First-principles data

Compound  Space group  Theory  Remark  Result
Ni2TbGe2  I4/mmm  DFT-r2SCAN  -  unit cell volume 159.3 Å³; number of formula units Z 2; volume per atom 15.93 Å³
Sn3InNi4  Pmmn  DFT-r2SCAN  -  unit cell volume 273.1 Å³; number of formula units Z 2; volume per atom 17.07 Å³
GaPSe4  C2/c  r2SCAN+rVV10  -  unit cell volume (Z = 4) 669.1 Å³
PbCdZnO3  P4mm  r2SCAN+rVV10  -  unit cell volume (Z = 2) 189.3 Å³
W4ZrSe10  P-3m1  rVV10  -  unit cell volume (15 atoms) 331.3 Å³
Cr2YSiP  I4mm  DFT-r2SCAN  not the ground state  unit cell volume 161.2 Å³; number of formula units Z 2
In3MgBa  I-4m2  r2SCAN+rVV10  -  unit cell volume (Z = 2) 290.0 Å³
C7H5N3OS  P21/c  r2SCAN+rVV10  -  unit cell volume 740.5 Å³; number of atoms in the cell 68; volume per atom 10.89 Å³
D022 Ni3Nb  -  DFT-r2SCAN  -  unit cell volume (Z = 2) 96.41 Å³
AgCsS  P63/mmc  vdW-DF3-opt2  -  unit cell volume (6 atoms) 173.4 Å³
InB3P3As  Cm  PET-OMat-S (machine-learned potential)  -  unit cell volume 249.0 Å³; number of formula units Z 2
V3SbH  Ama2  DFT-r2SCAN  -  unit cell volume (20 atoms) 245.6 Å³
Co2BiYSe5  P21/m  r2SCAN+rVV10  -  unit cell volume (Z = 2) 466.9 Å³
BeLiB3N4  P-6m2  r2SCANh  -  unit cell volume 85.59 Å³; number of formula units Z 1
Ruddlesden-Popper Sr2TiO4  I4/mmm  LAK  -  unit cell volume 195.5 Å³; number of formula units Z 2
double perovskite TiMgLa2O6  -  DFT-r2SCAN  -  unit cell volume 243.8 Å³; number of formula units Z 2; volume per atom 12.19 Å³